DFT results

hexagonal VRuRh in No. 194; r2SCAN meta-GGA; D(EF) 0.57 per eV per atom